DFT results

- Y3RuZn2 intermetallic (P4/mmm): HSE06 density of states N(E) averaged over approximately E_F ± 0.2 eV 0.600 states/eV per atom
- CaYIr2 intermetallic (P4/mmm): r²SCAN+rVV10 density of states N(E) averaged over approximately E_F ± 0.2 eV 0.460 states/eV per atom
- Zr3NiAgCuAl3 (P-6): vdW-DF2 density of states N(E) averaged over approximately E_F ± 0.2 eV 0.577 states/eV per atom
- YGeS (P4/nmm): rev-vdW-DF2 density of states N(E) averaged over approximately E_F ± 0.2 eV 0.338 states/eV per atom
- Mg2TeH2 (I4/mmm): MS2 density of states N(E) averaged over approximately E_F ± 0.2 eV 0.121 states/eV per atom
- NiPtAl2 intermetallic (P4/mmm), in the RuPtAl2 lattice: optPBE-vdW density of states N(E) averaged over approximately E_F ± 0.2 eV 0.405 states/eV per atom, avg. Fermi velocity v_F 7.092 10⁵ m/s, maximum atom-resolved spin moment 0.000 Bohr magnetons
- B1 ZrN: AM05 density of states N(E) averaged over approximately E_F ± 0.2 eV 0.324 states/eV per atom, avg. Fermi velocity v_F 10.41 10⁵ m/s
- PtPd6Cu intermetallic (Fm-3m): HSE06 density of states N(E) averaged over approximately E_F ± 0.2 eV 1.184 states/eV per atom
- Pd2Pb intermetallic (P6_3/mmc), under biaxial strain of +2% in the (0001) plane, other dimensions fixed: PBEsol (remark: doubtful: the average over energy may be far from the value at the Fermi level itself, and can even change the other way) density of states N(E) averaged over approximately E_F ± 0.2 eV 0.516 states/eV per atom
- In3PSb2 (P4/mmm): r2SCAN density of states N(E) averaged over approximately E_F ± 0.2 eV 0.494 states/eV per atom
- sodium silver aluminum fluoride NaAgAlF6 (C2): HSE06 density of states N(E) averaged over approximately E_F ± 0.2 eV 0.552 states/eV per atom, G_H 14.48 GPa, Hill-averaged Young's modulus 37.84 GPa, Poisson's ratio (Voigt–Reuss–Hill average) 0.306, v_L (polycrystal) 3.763 km/s, isotropic aggregate V_S 1.988 km/s
- PtPd3 intermetallic (P-6m2): WC density of states N(E) averaged over approximately E_F ± 0.2 eV 2.190 states/eV per atom, avg. Fermi velocity v_F 2.518 10⁵ m/s
- Ta2MoSe4Te2 (P3m1), biaxially strained by +4.5% in the (0001) plane: r²SCAN+rVV10 density of states N(E) averaged over approximately E_F ± 0.2 eV 0.698 states/eV per atom, energy difference ΔE with respect to the unstrained lattice 53.45 meV/atom, average in-plane stress (tensile positive) 7.253 GPa
- Na2Zn7Al intermetallic (P-4m2): HSE06 density of states N(E) averaged over approximately E_F ± 0.2 eV 0.390 states/eV per atom
- Sr2PtCd intermetallic (R3m): rMS-RPBEl density of states N(E) averaged over approximately E_F ± 0.2 eV 0.603 states/eV per atom
- HfNbSi2C4 (P3m1), -1.5% biaxial strain in the (0001) plane: PBEsol density of states N(E) averaged over approximately E_F ± 0.2 eV 0.388 states/eV per atom, energy difference ΔE with respect to the unstrained lattice 6.320 meV/atom, average in-plane stress (tensile positive) -5.477 GPa
- Sr4Sn2Bi5 intermetallic (P2/m), (1 0 0) face, thickness t = 16.0 Å: r²SCAN+SOC (remark: doubtful) density of states N(E) averaged over approximately E_F ± 0.2 eV 0.607 states/eV per atom
- HfMo3C2N2 (C2/m): PBEsol density of states N(E) averaged over approximately E_F ± 0.2 eV 0.286 states/eV per atom
- vanadium ruthenium cobalt silicide VRuCoSi3 (R3m): rev-vdW-DF2 density of states N(E) averaged over approximately E_F ± 0.2 eV 0.715 states/eV per atom
- ScTiPtGa intermetallic (P4mm): LDA density of states N(E) averaged over approximately E_F ± 0.2 eV 0.904 states/eV per atom, avg. Fermi velocity v_F 2.555 10⁵ m/s
- Ta3Ru3AgAl intermetallic (Pmm2), in the Mo3Ru3AgAl lattice: PBEsol density of states N(E) averaged over approximately E_F ± 0.2 eV 0.697 states/eV per atom, G_H 100.5 GPa, Hill-averaged Young's modulus 270.0 GPa, Poisson's ratio (Voigt–Reuss–Hill average) 0.344, v_L (polycrystal) 5.510 km/s, isotropic aggregate V_S 2.689 km/s
- Al3Sb2Se (Immm), in the Sc3Sb2Se lattice: SG4 density of states N(E) averaged over approximately E_F ± 0.2 eV 0.290 states/eV per atom
- Ti4FeAl5 intermetallic (P4/mmm): OFR2 density of states N(E) averaged over approximately E_F ± 0.2 eV 0.830 states/eV per atom
- Lu4SnSiS2 (I-4m2), in the Y4SnSiS2 lattice: r2SCAN density of states N(E) averaged over approximately E_F ± 0.2 eV 0.135 states/eV per atom
- ScAu2Al (Fm-3m), (110) surface, 6.9 Å film: r²SCAN+D3(BJ) (remark: doubtful) density of states N(E) averaged over approximately E_F ± 0.2 eV 0.486 states/eV per atom
- TiHg intermetallic (Pmma): optB86b-vdW density of states N(E) averaged over approximately E_F ± 0.2 eV 0.911 states/eV per atom, avg. Fermi velocity v_F 2.767 10⁵ m/s, spin polarisation near the Fermi level -15.60 %, maximum atom-resolved spin moment 0.884 Bohr magnetons
- Fe5RhPt2 intermetallic (I4/mmm), biaxially strained by +1% in the (001) plane: PBEsol density of states N(E) averaged over approximately E_F ± 0.2 eV 1.195 states/eV per atom, spin polarisation near the Fermi level -23.14 %, maximum atom-resolved spin moment 2.744 Bohr magnetons, magnetocrystalline anisotropy energy (positive for an easy axis) 1.084 meV/atom, E_MCA/V (easy axis positive) 13.59 MJ/m³, orbital moment m_orb of the most strongly magnetic element 0.078 Bohr magnetons
- TiTa2Mo3 intermetallic (P4/mmm), (1 1 0) face, thickness t = 9.0 Å: PBEsol density of states N(E) averaged over approximately E_F ± 0.2 eV 1.016 states/eV per atom
- lead niobium oxide PbNbO3 (Pm-3m): r2SCAN density of states N(E) averaged over approximately E_F ± 0.2 eV 0.395 states/eV per atom
- Ca2Li5Al2 intermetallic (P4/mmm): LDA (remark: doubtful) density of states N(E) averaged over approximately E_F ± 0.2 eV 0.498 states/eV per atom
- Pd3Ni intermetallic, (0001) film, t ≈ 9 Å, outermost Pd atoms replaced with Co: SOGGA density of states N(E) averaged over approximately E_F ± 0.2 eV 1.338 states/eV per atom, spin polarisation near the Fermi level -70.75 %, maximum atom-resolved spin moment 1.963 Bohr magnetons
- Al (Fm-3m), at 5 GPa: LDA density of states N(E) averaged over approximately E_F ± 0.2 eV 0.374 states/eV per atom, avg. Fermi velocity v_F 14.78 10⁵ m/s